Calculated properties

Q: What does r2SCAN give for Cd2SeTe (space group Pmmn)?
A: The unit cell volume (8 atoms) is 205.4 Å³.

Task: estimate the HSEsol result for Zn16Be16OTe31 (space group Imm2).
Answer: volume of the conventional unit cell (Z = 2) 3172 Å³

Q: What does r²SCAN+rVV10 give for Si2C2O3F6 (space group P321, no. 150)?
A: The unit-cell volume is 185.4 Å³, the number of formula units Z is 1 and the volume per atom is 14.26 Å³.

Q: What does PBE give for Pb2ZrSnO6 (space group R3m, no. 160)?
A: The unit-cell volume (hexagonal axes, Z = 3) is 440.6 Å³.

Q: What does PBE give for Ba3Cd2As4 (space group C2/m, no. 12)?
A: The unit-cell volume (18 atoms) is 550.3 Å³ and the volume per atom is 30.57 Å³.

Task: estimate the r2SCAN result for Mg2Zr (space group P-3m1, no. 164).
Answer: unit cell volume (6 atoms) 138.7 Å³

Q: What does PBEsol give for La2Ag4AlCdIn2 (space group P4mm, no. 99)?
A: The unit cell volume (10 atoms) is 229.3 Å³.

Q: What does HSE06 give for TiNbSi4C6 (space group Pmm2, no. 25)?
A: The volume of the unit cell is 136.0 Å³ and the number of atoms in the cell is 12.

Task: estimate the PBE result for Ti11Cr2In3 (space group Pmm2, no. 25).
Answer: conventional cell volume (Z = 1) 279.2 Å³

Task: estimate the MACE-MPA-0 (machine-learned potential) result for Cs2Pt3Se4 (space group Fmmm).
Answer: conventional cell volume 1126 Å³, number of atoms in the cell 36 and volume per atom 31.27 Å³

Task: estimate the HSE06 result for cubic double perovskite Ba2BiSbO6.
Answer: unit cell volume 627.6 Å³, number of formula units Z 4 and volume per atom 15.69 Å³

Task: estimate the r²SCAN+rVV10 result for Be2VN3 (space group P-3m1, no. 164).
Answer: cell volume V (6 atoms) 48.00 Å³

Task: estimate the r2SCAN result for VSe (space group Pnma, no. 62).
Answer: cell volume V (8 atoms) 127.4 Å³

Q: What does MS0 give for HfAlC2 (space group P4/mmm, no. 123)?
A: The unit cell volume (Z = 1) is 45.29 Å³.

Q: What does PBEsol give for V4Cr3 (space group Cm, no. 8)?
A: The unit-cell volume is 169.0 Å³, the number of formula units Z is 2 and the volume per atom is 12.07 Å³.

Task: estimate the PBE result for PbSrSn2O6 (space group P4/mmm, no. 123).
Answer: cell volume 139.8 Å³ and number of formula units Z 1

Q: What does MACE-MPA-0 (machine-learned potential) give for Ti6Cd2Cu (space group Fmmm)?
A: The unit-cell volume is 622.9 Å³ and the number of atoms in the cell is 36.

Task: estimate the r2SCAN result for Ti5Bi4 (space group I4/m, no. 87).
Answer: unit cell volume (18 atoms) 431.3 Å³

Task: estimate the PET-MAD-S 1.6 (machine-learned potential) result for CsRbGeBr3Cl (space group I4mm, no. 107).
Answer: unit cell volume (14 atoms) 520.6 Å³ and volume per atom 37.18 Å³

Task: estimate the PET-OMat-S (machine-learned potential) result for BiNi8CuSn2 (space group P3m1).
Answer: unit cell volume 161.8 Å³, number of formula units Z 1 and volume per atom 13.49 Å³

Task: estimate the PBEsol result for SiGe5P8 (space group Pm, no. 6).
Answer: unit-cell volume 310.6 Å³ and number of formula units Z 1

Q: What does r2SCAN give for Pt2Zn3Sn2 (space group P63/mmc, no. 194)?
A: The unit cell volume (Z = 2) is 254.0 Å³.

Q: What does PBEsol give for Zn2La (space group Fd-3m, no. 227)?
A: The volume of the conventional unit cell (Z = 8) is 483.0 Å³ and the volume per atom is 20.13 Å³.

Q: What does SevenNet-l3i5 (machine-learned potential) give for Sr2Co5Cd5 (space group P-6m2, no. 187)?
A: The unit cell volume is 244.7 Å³ and the number of formula units Z is 1.